Within DFT (r2SCAN), Be on B's site next to Mg on B's site in h-BN (P63/mmc) (remark: Be_B–Mg_B(0) has rearranged away from the named sites) is found to have a pairing energy (Be$_\text{B}$ (q = -1) + Mg$_\text{B}$ (q = +1) → (Be$_\text{B}$-Mg$_\text{B}$) (q = 0), isolated defects minus complex) of 1.39 eV.